Cu$_2$GeS$_3$SeSr (space group P1, #1); MS0; volume 22.1 Å³/atom